According to r2SCAN, ZnCo2ZrHf [Imm2] has a plasma frequency of 3.26 eV, a rms Fermi velocity of 3.46 ×10⁵ m/s, a resistivity times mean free path of 18.3 ×10⁻¹⁶ Ω m², a lowest plasma frequency of 2.30 eV, a highest plasma frequency of 4.28 eV and a resistivity times mean free path along best axis of 11.9 ×10⁻¹⁶ Ω m².
According to HSE06, Ba5GeBi2 [Pnma] has a calculated band gap of 0.78 eV.
According to r2SCAN+U, Co3Mg2O8 [P-1] has a bulk modulus of 169 GPa.
According to r2SCAN+rVV10, Y4Cs5O8 [R-3m] (remark: the magnetic order is undecided) has a largest atomic moment of 0.10 μB, a magnetisation of 0.01 T and a size of the spin polarisation at Fermi level of 13 %.